{"formula": "amorphous Mo70Co30", "xc": "r2SCAN", "remark": "a learned potential made the glass; some cells are partly ordered", "material density [g/cm^3]": 9.81}
{"formula": "CaV2(PO4)2", "sg": "C2/c", "xc": "r2SCAN+U", "D_calc [g/cm^3]": 3.45, "decomposition energy ΔEd (compound minus competing phases) [meV per atom]": 36}